At the DFT-r2SCAN level, La2AgSi2 [P4/mbm] shows a mean imaginary part of the interband dielectric function from 800 to 2500 nm of 20.

According to DFT-r2SCAN, orthorhombic SrZnGa [No. 44] has an unscreened Drude ħω_p of 3.38 eV, a minimum unscreened plasma energy over polarizations of 3.01 eV, a lowest-energy plasmon of 11.61 eV, an α_s (opaque sample) of 43 %, a luminous transmittance of a 10 nm thick film of 21 % and a hyperbolic bandwidth of 0.00 eV.

At the DFT-r2SCAN level, monoclinic RbRh5S8 [No. 12] shows an electron effective mass along a direction 23° from [101] of 1.2 m0 and a m_e* along b of 1.7 m0.

At the r2SCAN+U level, monoclinic NaCuGaF6 [No. 15] shows a Cu 3d PDOS per atom integrated over occupied states of 9.1, a DOS-weighted average of E − E_VBM over occupied Cu 3d states of -2.94 eV, a Ga 4s PDOS per atom integrated over occupied states of 0.4, a DOS-weighted average of E − E_VBM over occupied Ga 4s states of -6.18 eV, a Ga 4p PDOS per atom integrated over occupied states of 0.5 and a DOS-weighted average of E − E_VBM over occupied Ga 4p states of -4.29 eV.

At the DFT-r2SCAN level, orthorhombic Ba3Cu9Zn2 [No. 71] shows a lightness in the CIE L*a*b* color space of 80, a color coordinate a* of 2, a CIELAB b* of 6 and a chroma C* of 6.

At the r2SCAN with HSE06 band edges level, an osmium vacancy (VOs) in hexagonal LiMg4Os2H13 [No. 194] (chemical potential limit: equilibrium with host decomposition phases) (remark: further charges may be stable) shows a formation energy at the VBM for charge state +2 of -1.11 eV, a formation energy at the VBM for charge state +1 of 2.29 eV, a formation energy at the VBM for charge state 0 of 3.85 eV and a formation energy at the VBM for charge state -2 of 10.56 eV.

At the DFT-r2SCAN level, tetragonal Sr2Nb2O5 [No. 139] (remark: the magnetic order is undecided) shows a maximum atomic magnetic moment μ_max of 0.05 Bohr magnetons, a magnetisation μ_0M of 0.01 T, a magnitude of the spin polarization at the Fermi level of 19 % and an energy advantage of parallel spin alignment over the best alternative arrangement of 1 meV per magnetic atom.

At the DFT-r2SCAN level, tetragonal Ba2TaNb4O9 [No. 123] shows an O 2p PDOS per atom integrated over occupied states of 4.9 and a centroid of the occupied O 2p PDOS (E_F = 0) of -6.04 eV.

At the r2SCAN+rVV10 level, monoclinic Pb2HgO2I2 [No. 12] shows a one-dimensional rms displacement of Pb atoms at 0 K of 0.038 Å, a one-dimensional rms displacement of Hg atoms at 0 K of 0.038 Å, a one-dimensional rms displacement of O atoms at 0 K of 0.061 Å and a one-dimensional rms displacement of I atoms at 0 K of 0.046 Å.

According to r2SCAN+rVV10, C6H6N2OS2 [P21] has an elastic modulus c44 of 4.3 GPa, an elastic modulus c55 of 5.4 GPa, an elastic modulus c66 of 9.4 GPa, an elastic modulus c15 of -3.9 GPa, an elastic modulus c25 of 1.5 GPa and an elastic modulus c35 of -1.3 GPa.

At the DFT-r2SCAN level, orthorhombic Yb3CoSn6 [No. 63] shows an E_form of -0.49 eV/atom.

At the DFT-r2SCAN level, ZrMnGa [Amm2] shows a nearest-neighbour Mn–Ga distance of 2.54 Å, a Mn–Mn nearest-neighbor distance of 2.56 Å and a nearest-neighbour Zr–Mn distance of 2.96 Å.

According to r2SCAN+rVV10, monoclinic C12H12CdO6 [No. 15] has a conduction-band effective mass at 3° from the c axis of 2.9 m0, a m_e* along b of 6.5 m0 and an effective electron mass at 3° to the a* axis of 17 m0.

At the DFT-r2SCAN level, orthorhombic Sr3CaMg3 [No. 65] shows a mean imaginary part of the interband dielectric function from 800 to 2500 nm of 24.

At the DFT-r2SCAN level, monoclinic Ti4InSb [No. 12] shows a mean Bader atomic volume of titanium of 14.6 Å3, a mean Bader atomic volume of indium of 24.4 Å3 and a mean Bader atomic volume of antimony of 27.4 Å3.

At the DFT-r2SCAN level, orthorhombic Mg3Au2In [No. 26] shows an elastic shear modulus of 19 GPa and a Young's modulus of 52 GPa.

At the r2SCAN+D3(BJ) level, C7H16F3NO3S [P-1] (at 2 GPa) shows an electron effective mass of 1.10 m0.

According to N12, triclinic C7H5NO5 [No. 2] ((001) plane strained biaxially by +0.75%) (remark: doubtful) has a hole conductivity effective mass (directional harmonic mean) of 3.944 m0.

At the evGW0@r2SCAN level, zinc-blende BeSe [F-43m] (-2.4% biaxial strain in the (111) plane) shows a calculated E_g^dir of 5.992 eV. When unstrained BeSe (zincblende, F-43m) is measured, the smallest direct gap is 5.5 eV (direct gap at zone centre).

At the DFT-r2SCAN level, rhombohedral Li2Ta4O11 [No. 167] shows an electron Fröhlich coupling constant of 3.24, an electron polaron binding energy E_p of 264 meV, a polaron-renormalized electron effective mass of 3.1 m0 and a mean longitudinal optical phonon energy of 78 meV.

According to DFT-r2SCAN, triclinic Pr5C2Cl9 [No. 2] has an effective hole mass along a direction tilted 6° from the c axis of 2.9 m0, an effective mass of holes at 6° to the bc-plane normal of 22 m0 and a hole effective mass m_h* at 11° from [010] of 38 m0.

According to PBEsol+DMFT, monoclinic PtNi2 [No. 12] has a largest long-lived d-shell local moment in the paramagnetic state of 0.342 Bohr magnetons, a largest instantaneous d-electron local moment of 1.061 Bohr magnetons and a mass enhancement m*/m of 1.905.

According to DFT-PBEsol, a slab model of the (11-20) surface of LaYCu2Si2 (thickness ≈ 8 Å, indices referred to the ordered cell, Ni substituted for the outermost Cu) has a mean nearest-neighbour distance of 2.503 Å, a thickness excluding van der Waals radii of 6.163 Å and a substituent–host nearest-neighbor distance in the film of 2.290 Å.

At the GW (G0W0@HSE06) level, triclinic BaAl2SiSe6 [No. 1] ((010) plane strained biaxially by -1.2%) shows a calculated E_g^dir of 3.993 eV.